DFT results

Calculations on ThPdSiO in P4/nmm with GGA-PBEsol yield a conventional cell volume of 133.4 Å³ and a number of formula units Z of 2.
With MACE-MPA-0 (machine-learned potential), we obtain for Nb4VGa3 in I4/mcm a cell volume of 521.7 Å³ and a number of atoms in the cell of 32.
Calculations on Ir4Zn3In3 intermetallic in P2/m, monoclinic with rMS-RPBEl (remark: doubtful: the cell isn't fully relaxed) yield a unit cell volume of 176.4 Å³ and a number of atoms in the cell of 10.
With r2SCAN meta-GGA, we obtain for HfTi2Nb6Mo in R-3m a unit cell volume (hexagonal axes, 30 atoms) of 535.2 Å³.
With GGA-PBEsol, we obtain for HfNbPd4 intermetallic in Pmmm, orthorhombic a unit cell volume (Z = 1) of 96.16 Å³.
Calculations on low-temperature LaIr2Si2 with GGA-PBE yield a cell volume V (Z = 2) of 178.2 Å³.
Calculations on MgBeSnPbP2As2 in P1, triclinic with GGA-PBEsol yield a unit cell volume (Z = 1) of 190.5 Å³.
With r2SCAN meta-GGA, we obtain for NaBa4Al2B8O18Br3 in P4_2nm, tetragonal a unit cell volume (Z = 2) of 1028 Å³.
Calculations on YGa2 intermetallic in P6/mmm, hexagonal with GGA-PBEsol yield a volume of the conventional unit cell (Z = 1) of 60.66 Å³.
With r2SCAN meta-GGA, we obtain for calcium zinc silicide (CaZnSi2) in Cmcm, orthorhombic a unit cell volume of 301.4 Å³ and a number of formula units Z of 4.
Calculations on CuMnOSe in Pmmn, orthorhombic with r2SCAN meta-GGA yield a cell volume of 120.2 Å³ and a number of formula units Z of 2.
With GGA-PBEsol, we obtain for zinc blende aluminum monophosphide a volume of the unit cell of 163.8 Å³ and a number of atoms in the cell of 8.
Calculations on RbAgTe in P63/mmc with r²SCAN+rVV10 yield a unit cell volume (6 atoms) of 200.5 Å³.
Calculations on YbCr2Al20 in Fd-3m with r2SCAN meta-GGA yield a volume of the unit cell of 2942 Å³ and a number of atoms in the cell of 184.
Calculations on β-oxygen (O) with HSE06+D3(BJ) yield a volume of the conventional unit cell (hexagonal axes, 6 atoms) of 112.5 Å³ and a volume per atom of 18.76 Å³.
With DFT-LDA, we obtain for indium aluminum nitride (InAl4N5) in Imm2, orthorhombic a cell volume V of 221.9 Å³ and a number of formula units Z of 2.